Simulation summary

## iron oxybromide (Pca21, No. 29)
r2SCAN+rVV10 results
net moment: 0.00 μB/formula unit

## CsLaIn4I8 (P1, No. 1)
r2SCAN+rVV10 results
net moment: 0.00 μB/formula unit

## Mn2Ni (I4/mmm)
r2SCAN results
net moment: 0.00 μB/formula unit

## VCu7 (Fm-3m, No. 225)
optB86b-vdW results
remark: another spin order may be lower
net moment: 2.9 μB/formula unit